Calculated properties

We ran DFT-r2SCAN on cubic VFeIrGa in F-43m, #216 and found that its permittivity at 633 nm (ε1) is 4.3 and its permittivity at 633 nm (ε2) is 29. When Hf_Ba in tetragonal barium titanate is calculated with DD-RSH-CAM (remark: further charges may be stable; By its imaginary polar vibration the perfect crystal would distort at 0 K, and these numbers are for the undistorted form), the zero phonon line (hole capture at charge +1) is 3.36 eV, the relaxation energy (hole capture at charge +1) is 1.24 eV, the mean phonon energy (hole capture at charge +1) is 79 meV and the lower bound on the Huang Rhys factor (hole capture at charge +1) is 15.7. When orthorhombic La2Pd2Pt6Sb in Amm2, #38 is calculated with DFT-r2SCAN, the states at the Fermi level is 0.45 per eV per atom. We ran r²SCAN with HSE06 band edges on monoclinic Ba2LaTaO6 in C2/m, #12 and found that its p type limit above valence band is 1.52 eV and its n type limit below conduction band is 0.26 eV. We ran DFT-r2SCAN on tetragonal Y2NiIr4Si3 in P-4m2, #115 and found that its calculated band gap with spin-orbit coupling is 0.00 eV. We ran DFT-r2SCAN on monoclinic BaPu(AsO4)2 in C2/m, #12 and found that its magnetisation is 0.24 T. When tetragonal Hf2PtAu3 in P4mm, #99 is calculated with DFT-r2SCAN, the reflectance (450 nm) is 50 %, the reflectance (550 nm) is 46 %, the reflectance (633 nm) is 42 % and the reflectance (650 nm) is 42 %. We ran DFT-r2SCAN on orthorhombic LaNi2GeN in Cmcm, #63 and found that its colour CIELAB (L*) is 75, its colour CIELAB (a*) is 2, its colour CIELAB (b*) is 7 and its colour CIELAB (C*) is 7.